First-principles data

amorphous La0.31Te0.69O1.845 was studied in r2SCAN+rVV10 (remark: a learned potential made the glass), where its high-frequency dielectric constant ε_∞ equals 4.19 and its static permittivity ε_s equals 19.2.
amorphous Hf0.48Y0.35Al0.11Ti0.06O1.77 was studied in r2SCAN+rVV10 (remark: a learned potential made the glass), where its high-frequency dielectric constant ε_∞ equals 4.14 and its static permittivity ε_s equals 19.8.
amorphous Hf90Ba10 oxide was studied in r2SCAN+rVV10 (remark: a learned potential made the glass), where its high-frequency dielectric constant ε_∞ equals 4.15 and its static permittivity ε_s equals 18.9.
amorphous In67Sn33 oxide was studied in r2SCAN+rVV10 (remark: a learned potential made the glass), where its high-frequency dielectric constant ε_∞ equals 4.41 and its static permittivity ε_s equals 16.5.
amorphous As38Ge31Se31 was studied in r2SCAN+rVV10 (remark: a learned potential made the glass), where its high-frequency dielectric constant ε_∞ equals 12.1 and its static permittivity ε_s equals 16.6.
Within r2SCAN+rVV10, amorphous Si0.91Ba0.09O1.91 (remark: a learned potential made the glass) is found to have a high-frequency dielectric constant ε_∞ of 2.28 and a static permittivity ε_s of 5.20.
amorphous Si–N–H (48 at.% Si, 23 at.% N and 29 at.% H, 2.464 g/cc) was studied in r2SCAN+rVV10 (remark: a learned potential made the glass), where its high-frequency dielectric constant ε_∞ equals 8.00 and its static permittivity ε_s equals 11.3.